Calculations on MgCd3S2Se2 (space group Amm2, No. 38) with SevenNet-0 (machine-learned potential) yield a conventional cell volume of 436.3 Å³ and a number of formula units Z of 2.
With PBE+D3(BJ), we obtain for Cd2Bi2O4BrCl (space group Pm, No. 6) a conventional cell volume of 197.0 Å³ and a number of atoms in the cell of 10.
Calculations on Ta4Si3 (space group Pbcm) with DFT-r2SCAN yield a conventional cell volume of 888.7 Å³ and a number of formula units Z of 8.
With DFT-PBEsol, we obtain for RuNi4 (space group R-3m, No. 166) a conventional cell volume (hexagonal axes) of 167.3 Å³, a number of formula units Z of 3 and a volume per atom of 11.16 Å³.
Calculations on RuW3C2N2 (space group P3m1, No. 156) with PET-OMat-S (machine-learned potential) yield a conventional cell volume (Z = 1) of 84.38 Å³.
With DFT-PBEsol, we obtain for Cd2AsP3 (space group C2) a conventional cell volume of 267.8 Å³ and a number of atoms in the cell of 12.
Calculations on Cd3Ge3S2Se2Te2 (space group Cm, No. 8) with optB88-vdW yield a conventional cell volume of 583.4 Å³, a number of formula units Z of 2 and a volume per atom of 24.31 Å³.
With r2SCAN+rVV10, we obtain for Tb32MgPo31 (space group Pm-3m, No. 221) a conventional cell volume of 2005 Å³ and a number of formula units Z of 1.
With PET-MAD-S 1.6 (machine-learned potential), we obtain for Ti2TaCu3 (space group Cmmm, No. 65) a conventional cell volume of 169.8 Å³, a number of atoms in the cell of 12 and a volume per atom of 14.15 Å³.
Calculations on Fe2MnSi (space group Fm-3m, No. 225) with BEEF-vdW yield a conventional cell volume (16 atoms) of 176.2 Å³ and a volume per atom of 11.01 Å³.
Calculations on CsIBr6 (space group R-3, No. 148) with DFT-PBEsol yield a conventional cell volume (hexagonal axes) of 836.8 Å³ and a number of formula units Z of 3.
With DFT-r2SCAN, we obtain for BaNiScSe3 (space group C2/m, No. 12) a conventional cell volume (Z = 4) of 572.9 Å³.
With DFT-PBE, we obtain for SnSi5C4Ge2 (space group P3m1, No. 156) a conventional cell volume (12 atoms) of 174.6 Å³ and a volume per atom of 14.55 Å³.
With DFT-r2SCAN, we obtain for NbFe8Al3 (space group P3m1) a conventional cell volume (12 atoms) of 155.0 Å³ and a volume per atom of 12.92 Å³.
Calculations on Th2SiC (space group R-3m) with DFT-r2SCAN yield a conventional cell volume (hexagonal axes) of 278.0 Å³ and a number of formula units Z of 3.
With DFT-PBEsol, we obtain for Ca2VO4 (space group I4/mmm) a conventional cell volume (14 atoms) of 163.3 Å³.